Computed values

compound & space group & method & remark & result \\
\hline
Ti₅CoSi₂ & P4̄m2 & optB86b-vdW & - & conventional cell volume (8 atoms) 113.9 Å³ \\
CdHgZn2S4 & I-42m & WC & - & conventional cell volume (16 atoms) 351.7 Å³ \\
YScIn2N4 & Cm & PET-MAD-S 1.6 (machine-learned potential) & - & conventional cell volume (16 atoms) 204.1 Å³ \\
FePd₂Te₂ & Ibam & r²SCAN & - & conventional cell volume (Z = 4) 440.2 Å³; volume per atom 22.01 Å³ \\
SrRu₂Ge₂ & Fddd & PBEsol & - & conventional cell volume 801.4 Å³; number of formula units Z 8 \\
ordered CuGeS₀.₅Se₁.₅ & Cmmm & r²SCAN & - & conventional cell volume (16 atoms) 293.8 Å³ \\
Cu2HPO4 & P1 & PBEsol & - & conventional cell volume 93.52 Å³; number of atoms in the cell 8 \\
Zr₂TiV₆Mn₃ & Immm & HSE06 & - & conventional cell volume 337.0 Å³; number of formula units Z 2; volume per atom 14.04 Å³ \\
BaSr₄N₂O₂ & C2/m & r²SCAN & - & conventional cell volume (Z = 2) 391.2 Å³ \\
MgZnAl & I4mm & MS-B86bl & - & conventional cell volume 105.2 Å³; number of formula units Z 2 \\
Pb2Mg2SSe3 & P4mm & SG4 & - & conventional cell volume 191.2 Å³; number of formula units Z 1 \\
CaAs₂ & P2₁/m & MS0 & - & conventional cell volume 140.3 Å³; number of atoms in the cell 6 \\
K₃Cu₃As₂ & R3̄m & PBEsol & - & conventional cell volume (hexagonal axes, 24 atoms) 571.1 Å³; volume per atom 23.79 Å³ \\
TiNiGe₂ & Pmn2₁ & r²SCAN & - & conventional cell volume 117.8 Å³; number of formula units Z 2; volume per atom 14.72 Å³ \\
Cd₃Hg₂Zn₂Se₇ & R3m & r²SCAN & - & conventional cell volume (hexagonal axes) 1144 Å³; number of formula units Z 3 \\
MgInBr₂Cl & P4/mmm & rev-vdW-DF2 & - & conventional cell volume 138.7 Å³; number of atoms in the cell 5; volume per atom 27.74 Å³ \\
NiPd₂Si₃ & P2₁/c & r²SCAN & - & conventional cell volume (Z = 4) 331.9 Å³ \\
BaZrO₃ & I4/mcm & r²SCAN & - & conventional cell volume 297.4 Å³; number of formula units Z 4; volume per atom 14.87 Å³ \\
PdNi₂Si₄ & R3̄m & MACE-MPA-0 (machine-learned potential) & - & conventional cell volume (hexagonal axes, 21 atoms) 291.5 Å³ \\
InGa2AlO6 & Cm & SevenNet-0 (machine-learned potential) & - & conventional cell volume 229.4 Å³; number of atoms in the cell 20; volume per atom 11.47 Å³ \\
LiV2O4 & Fd-3m & r²SCAN & - & conventional cell volume (Z = 8) 553.3 Å³ \\
La3Ni4As4O2 & I4/mmm & r²SCAN & - & conventional cell volume 453.7 Å³; number of atoms in the cell 26 \\
CdSn₂As₂ & R3̄m & r²SCAN & - & conventional cell volume (hexagonal axes, Z = 3) 370.3 Å³ \\
CaAu₂Ge₂ & I4/mmm & r²SCAN & - & conventional cell volume (Z = 2) 204.5 Å³ \\
In₂Al₄As₅Sb & P3m1 & SOGGA & - & conventional cell volume (Z = 1) 304.9 Å³; volume per atom 25.41 Å³ \\
Cs₄TlBr₅ & I4 & LDA & - & conventional cell volume (Z = 2) 838.8 Å³ \\
t-HfO₂ & - & PBE & - & conventional cell volume 67.78 Å³; number of atoms in the cell 6; volume per atom 11.30 Å³ \\
Ca₂SnPBr₃ & P4/mmm & PET-OMat-S (machine-learned potential) & - & conventional cell volume (7 atoms) 209.9 Å³; volume per atom 29.98 Å³ \\
SnCdSe2 & P4/mmm & PBEsol+D3(BJ) & - & conventional cell volume 92.72 Å³; number of atoms in the cell 4; volume per atom 23.18 Å³ \\
CdHg3Se3Te & R3m & PBEsol & - & conventional cell volume (hexagonal axes) 721.1 Å³; number of atoms in the cell 24; volume per atom 30.04 Å³ \\
Ca₂MgWN₄ & Pmn2₁ & PET-MAD-S 1.6 (machine-learned potential) & - & conventional cell volume (16 atoms) 246.8 Å³; volume per atom 15.42 Å³ \\
MgMnBi₂ & P4/nmm & MACE-MPA-0 (machine-learned potential) & doubtful: it relaxed to a cell whose proportions differ from the given one's by over 8% & conventional cell volume (Z = 2) 198.4 Å³ \\